Computed values

| Compound | Symmetry | Theory | Result |
|---|---|---|---|
| triclinic TlMoBr5 | P-1, No. 2 | hybrid DFT (HSE06) | calculated minimum direct band gap 1.06 eV |
| monoclinic Sc5Tc2O12 | C2/m, No. 12 | hybrid DFT (HSE06) | calculated minimum direct band gap 1.68 eV |
| PuICl | C2/m | hybrid DFT (HSE06) | calculated minimum direct band gap 0.23 eV |
| tetragonal K2MgCdAs2 | P-4m2, No. 115 | hybrid DFT (HSE06) | calculated minimum direct band gap 1.33 eV; calculated band gap in the presence of spin-orbit coupling 1.21 eV |